- K2NaNiF6 (space group I4/mmm): r²SCAN+U average Bader volume per K atom 18.3 Å^3, average Bader volume per Na atom 7.3 Å^3, average Bader volume per Ni atom 6.9 Å^3, average Bader volume per F atom 14.1 Å^3
- MoSi2 contact to Si(100), with Au segregation: r²SCAN with HSE06 band edges (remark: this method failed its lab check) electron barrier height 0.85 eV, hole barrier height 0.27 eV
- 4H-SiC, V_Si-P_Si associate: HSE06 (remark: P_Si–v_Si can rearrange into a lower defect; v_Si can rearrange into a lower defect) E_b for P_Si^{+} + V_Si^{-} -> (P_Si-V_Si)^{0} (energy cost of separating the pair) 0.59 eV, E_b for P_Si^{+} + V_Si^{2-} -> (P_Si-V_Si)^{-} (energy cost of separating the pair) 1.26 eV, E_b for P_Si^{+} + V_Si^{3-} -> (P_Si-V_Si)^{2-} (energy cost of separating the pair) 1.63 eV
- perovskite RbUO3, 300 K: r²SCAN+U lattice thermal conductivity κ_L 8.6 W/m-K, isotopically pure lattice thermal conductivity 8.7 W/m-K, lattice thermal conductivity at a grain size of 100 nm 6.9 W/m-K, thermal diffusivity of the lattice 3.9 mm²/s, ρc_v 2.22 MJ/(m³ K), mode-heat-capacity-weighted average anharmonic linewidth as a percentage of frequency 2.1
- Bi2Te3(0001) [R-3m]/LaSeF(10-12) [P63/mmc] stack, coincidence cell 2: r²SCAN+rVV10 with HSE06 band edges ΔE_v (Bi2Te3 relative to LaSeF) 0.0190 eV, ΔE_c (Bi2Te3 relative to LaSeF) -2.17 eV
- C(0001) [P63/mmc]/Fe4N(111) [Pm-3m] interface: r²SCAN+rVV10 ideal work of separation (W_sep) 1.08 J/m^2, shortest film–substrate distance 2.06 angstrom, interfacial contact potential -0.133 eV
- Ba2 Pd9 Sr1 (space group R-3m, no. 166): r2SCAN occupation n_5p per Ba atom 5.9, Ba 5p-band center vs. E_F (occupied states) -13.22 eV, occupation n_4d per Pd atom 9.5, Pd 4d-band center vs. E_F (occupied states) -2.31 eV
- Ce1 Ir1 Si2 Tc1 (space group I-4m2, no. 119): r2SCAN mean atoms-in-molecules (AIM) charge on Ce 1.59 e, mean atoms-in-molecules (AIM) charge on Tc -0.58 e, mean atoms-in-molecules (AIM) charge on Ir -1.71 e, mean atoms-in-molecules (AIM) charge on Si 0.35 e
- amorphous Ni67Si33: r2SCAN (remark: a learned potential made the glass) ρ 7.341 g/cm^3, ⟨CN⟩ 11.863, average bond length 2.476 angstrom, energy of formation -0.404 eV atom⁻¹
- Hg1 Te3 Zn2 (space group Cc, no. 9): r²SCAN+rVV10 and r²SCAN highest longitudinal piezoelectric constant e 0.05 C m⁻², largest longitudinal piezoelectric modulus d 0.8 pC/N, maximum shear piezoelectric coefficient d 2.0 pC/N, abs(d_h) 0.3 pC/N, maximum longitudinal piezoelectric voltage coefficient 6.8 mV m/N, maximum thickness-mode electromechanical coupling coefficient k_t² 0.0 %
- amorphous O0.6Al0.4, point defect Ag_i, averaged over sites: HSE06 (remark: this method failed its lab check; a learned potential made the glass) effective U for charge state +1 4.01 eV, effective U for charge state 0 -0.28 eV
- Ba1 Pd1 Pt1 Sb2 (space group I4/mmm, no. 139): PBEsol+SOC RMS Fermi speed 0.47 ×10⁶ m/s, ħω_ln 9.1 meV, Allen–Dynes root-mean-square phonon frequency ω_2 12 meV, EPC constant λ × second moment of the phonon energy ⟨ω²⟩ 69 meV², phonon energy at 50% of the integrated e-ph coupling strength λ 9.2 meV, energy of the highest-frequency phonon mode 25 meV
- O7 Ta1 Y3 (space group Cmcm, no. 63), (001) surface plane, terminated by 2 O, with YTa beneath, from the bulk band edges: r2SCAN valence band maximum below the vacuum level 6.05 eV
- stibnite Sb2S3 (space group Pnma, no. 62), under biaxial strain of +1.5% in the (001) plane: r²SCAN+D3(BJ) lowest zone-centre optic mode frequency (negative when imaginary) 19.81 cm^-1
- YMn3Ni2 (space group Cmmm): r2SCAN logarithmic derivative of the magnetic moment with respect to volume 0.73, bulk modulus (K) 95.5 GPa
- In2 Sn1 Sr2 (space group C2/m, no. 12): r2SCAN tin electric field gradient (V_zz) -6.46 ×10²¹ V/m², η_Q(Sn) 0.68
- amorphous Ni67W17Zr16: r2SCAN (remark: a learned potential made the glass; some cells are partly ordered) ρ 10.7 g/cm^3
- In3AsSe6 (space group P-1), Se on As's site: r²SCAN+rVV10 with HSE06 band edges N_unpaired (q = +1) 0.00, N_unpaired (q = 0) 1, N_unpaired (q = -1) 0.00
- TiAu4 (space group I4/mmm): PET-OMAD-S (machine-learned potential) c44 62.66 GPa, ν (Hill average) 0.395, longitudinal wave speed c_L in a polycrystal 3.583 km s⁻¹, shear sound speed (polycrystalline) 1.490 km s⁻¹, Debye characteristic temperature from elastic data 192.3 K
- CsRbCa2Sb2 (space group P4mm): PBEsol lowest zone-centre optic mode frequency (negative when imaginary) 45.74 cm^-1, mean clamped-ion dielectric constant 6.335, mean κ_lat (T = 300 K) 1.125 W/m-K, κ_lat ⊥ c at 300 K 1.365 W/m-K, lattice contribution to the c-axis thermal conductivity at 300 K 0.646 W/m-K, direction-averaged lattice contribution to the thermal conductivity at 300 K with every element isotopically pure 1.141 W/m-K
- CdS0.8125Te0.1875/GaSb on GaSb(110): HSE06+SOC (remark: this method failed a lab check: barrier for electrons) ΔE_c (GaSb relative to CdS0.8125Te0.1875) 0.634 eV
- F6 Pt1 Zn1 (space group R-3, no. 148), (01-12) surface plane, terminated by half a layer of F, with 2 F and ZnPt beneath, from the bulk band edges: r2SCAN surface electron affinity (EA) 6.41 eV
- Ag1 O12 P3 Sn2 (space group R-3, no. 148): r2SCAN electronic band gap at the r2SCAN level without SOC 3.15 eV
- Cs1 H5 N2 (space group Pnma, no. 62): r2SCAN pressure derivative of the band gap 282 meV/GPa, calculated band-gap deformation potential dE_g/d ln V -3.84 eV, calculated direct-gap volume deformation potential a_V -3.84 eV, bulk modulus (K) 13.6 GPa